* Pnma Mg2SiO4 (101)/I-4 ZnIn2Se4 (100) stack: r²SCAN+rVV10 with HSE06 band edges valence band offset (Mg2SiO4 relative to ZnIn2Se4) -1.70 eV, conduction band offset (Mg2SiO4 relative to ZnIn2Se4) 3.27 eV
* Ba2In2Sn2As (#12): r²SCAN ε1 at 633 nm 2.8, imaginary permittivity ε″ at 633 nm 17
* Li4Mn(PO4)P(102) surface (#113): r²SCAN surface energy 0.78 J/m^2
* Ag5SbS6 (C2/m): r²SCAN ε1 at 633 nm 1.8, imaginary permittivity ε″ at 633 nm 3.8
* Li4TaN3 (#73): r²SCAN specific heat cv at 298 K 0.561 J/g·K
* monoclinic HfO2 (P21/c), In on Hf's site next to interstitial F: PBE0 (remark: In_Hf–F_i(0) can rearrange into a lower defect; the host may rearrange around In_Hf–F_i(0); In_Hf–F_i can rearrange into a lower defect; the host may rearrange around F_i(0); F_i can rearrange into a lower defect) complex binding energy (> 0 is attractive) for In_Hf^{×} + F_i^{×} -> (In_Hf–F_i)^{×} 1.76 eV
* FePt3Ni4 (Immm): GGA-PBEsol atomic volume 12.4 Å³ per atom
* ordered W0.875Mo0.125Se2 (#187), H interstitial: r²SCAN+rVV10 with HSE06 band edges FWHM at 300 K of the luminescence from hole capture by a centre of charge 0 0.19 eV
* CaIrO3-type magnesium metagermanate, H interstitial, Δμ at the growth limit of lowest defect ΔHf: r²SCAN with HSE06 band edges (remark: further charges may be stable) formation energy at the VBM for charge state +1 -1.77 eV, formation energy at the VBM for charge state -1 7.91 eV
* R-3 MgPSe3 (0001)/P63mc GaN (0001)A stack: r²SCAN+rVV10 with HSE06 band edges valence band offset (MgPSe3 relative to GaN) 0.73 eV, conduction band offset (MgPSe3 relative to GaN) 0.53 eV
* MoRh4Pt4 (#1): r²SCAN reflectivity (450 nm) 73 %, reflectivity (550 nm) 76 %, reflectivity (633 nm) 77 %, reflectivity (650 nm) 77 %
* Cu3AsSe2S2(001) surface (#5), half a plane of Cu termination above Se: r²SCAN electron work function 4.82 eV